First-principles data

At the r2SCAN+SOC level, valence-band holes in Ir3TmB2 in P6/mmm, no. 191 (remark: The undoped crystal's own electrons and holes change the coefficient by 10 μV/K or more up to 10²¹ per cm³ at 300 K, up to 10²¹ at 600 K and up to 10²¹ at 900 K, and the second set's often at heavier doping and lower temperature too. Those values, of which some even have their sign reversed, hang on the overlap, and on giving electrons and holes the same relaxation time. r2SCAN can close a real gap. In the DFT code and without spin-orbit coupling, HSE06 gives these bands no gap) shows a Seebeck coefficient α for a doping density of 1e+18/cm³ at 300 K of -11 uV/K, a Seebeck coefficient α for a doping density of 1e+19/cm³ at 300 K of -11 uV/K, a Seebeck coefficient α for a doping density of 1e+20/cm³ at 300 K of -11 uV/K and a Seebeck coefficient α for a doping density of 1e+21/cm³ at 300 K of -10 uV/K. According to r²SCAN, ScV5 in Cmmm has a V/N of 14.7 Å^3/atom. At the r²SCAN level, Pt2Ni9Co in P4/mmm, no. 123 shows a local magnetic moment on Co of 2.10 Bohr magnetons and a local magnetic moment on Pt of 0.33 Bohr magnetons. According to r²SCAN, Ca2Y2Rh3 in R-3m has an average Ca Bader charge of 1.25 e, an average Y Bader charge of 1.54 e and an average Rh Bader charge of -1.86 e. At the r²SCAN level, Tb4Ru7Si6 in Im-3m shows a G of 85 GPa and an E of 215 GPa. At the HISS level, InNb2Ti in P4_2/mmc, no. 131 shows a V/N of 18.2 Å^3/atom. At the WC level, a (110)-oriented surface of Fe4ZrHf3 in P4/mmm, no. 123 (thickness t = 11.0 Å) shows a calculated band gap Eg of 0.00 eV. At the r²SCAN level, PtCr3V4 in P4/mmm, no. 123 shows a number of electrons in occupied 3d states per V atom of 3.9, an occupied V 3d band center relative to the Fermi level of -1.90 eV, a number of electrons in occupied 3d states per Cr atom of 5.2, an occupied Cr 3d band center relative to the Fermi level of -1.91 eV, a number of electrons in occupied 5d states per Pt atom of 8.8 and an occupied Pt 5d band center relative to the Fermi level of -5.01 eV.